Computed values

formula & symmetry & system & functional & result \\
\hline
cubic La₂Y₂Rh₃ & #199 & - & r2SCAN & energy above the ground-state hull 10 meV/atom; cohesive energy E_c 5.39 eV/atom; DOS at the Fermi level 0.55 per eV per atom; Sommerfeld parameter γ from the bare DOS at E_F 9.10 mJ/(mol K²); mass per unit volume 7.46 g/cm3 \\
cubic YPt₄Zn & #216 & - & r2SCAN & energy above the ground-state hull 101 meV/atom; cohesive energy E_c 5.53 eV/atom; DOS at the Fermi level 0.33 per eV per atom; Sommerfeld parameter γ from the bare DOS at E_F 4.74 mJ/(mol K²); mass per unit volume 14.71 g/cm3; DFT+SOC formation energy -0.789 eV/atom \\
rhombohedral Ba₄Pt₂Cl & #166 & - & r2SCAN+rVV10 & energy above the ground-state hull 0.0 meV/atom; cohesive energy E_c 4.42 eV/atom; DOS at the Fermi level 0.44 per eV per atom; Sommerfeld parameter γ from the bare DOS at E_F 7.28 mJ/(mol K²); mass per unit volume 6.10 g/cm3; DFT+SOC formation energy -1.165 eV/atom \\
Fe3CoMn2 & C2/m & +0.8% biaxial strain in the (001) plane & PBEsol+DMFT & electronic specific heat coefficient 51.840 mJ/(mol K²) \\
Nb3VS8 & R-3m & - & r2SCAN+rVV10 & energy above the ground-state hull 64 meV/atom; cohesive energy E_c 5.31 eV/atom; DOS at the Fermi level 0.40 per eV per atom; Sommerfeld parameter γ from the bare DOS at E_F 11.4 mJ/(mol K²); mass per unit volume 4.10 g/cm3 \\
YMgCrS4 & Imma & - & r2SCAN & constant-volume heat capacity at 50 K 28.7 J/(mol K); constant-volume heat capacity at 100 K 81.9 J/(mol K); constant-volume heat capacity at 200 K 138.6 J/(mol K); constant-volume heat capacity at 298 K 156.8 J/(mol K); constant-volume heat capacity at 600 K 170.1 J/(mol K); constant-volume heat capacity at 1000 K 172.9 J/(mol K) \\
tetragonal La₂SbAs & #123 & - & PBEsol & average linear CTE at 300 K 10.70 ×10⁻⁶ K⁻¹; Grüneisen parameter at 300 K 1.565; C_p at 300 K 98.60 J/(mol K); entropy (298.15 K) 166.04 J/(mol K) \\
ScHfNi2 & Fm-3m & - & r2SCAN & energy above the ground-state hull 54 meV/atom; cohesive energy E_c 5.35 eV/atom; DOS at the Fermi level 0.75 per eV per atom; Sommerfeld parameter γ from the bare DOS at E_F 7.04 mJ/(mol K²); mass per unit volume 9.03 g/cm3; DFT+SOC formation energy -0.435 eV/atom \\
monoclinic Ca₂RhN₂ & #12 & - & r2SCAN & energy above the ground-state hull 51 meV/atom; cohesive energy E_c 4.56 eV/atom; DOS at the Fermi level 0.17 per eV per atom; Sommerfeld parameter γ from the bare DOS at E_F 2.05 mJ/(mol K²); mass per unit volume 4.45 g/cm3 \\
rhombohedral Sc₈CTe₄Se₃ & #166 & - & r2SCAN & energy above the ground-state hull 39 meV/atom; cohesive energy E_c 4.98 eV/atom; DOS at the Fermi level 0.40 per eV per atom; Sommerfeld parameter γ from the bare DOS at E_F 14.9 mJ/(mol K²); mass per unit volume 5.32 g/cm3; DFT+SOC formation energy -1.444 eV/atom \\
orthorhombic La₃Ga₅Al₆ & #59 & - & r2SCAN & energy above the ground-state hull 36 meV/atom; cohesive energy E_c 3.92 eV/atom; DOS at the Fermi level 0.30 per eV per atom; Sommerfeld parameter γ from the bare DOS at E_F 9.9 mJ/(mol K²); mass per unit volume 5.24 g/cm3 \\
Sc3VN4 & Cmmm & - & PBEsol+DMFT & electronic specific heat coefficient 25.440 mJ/(mol K²) \\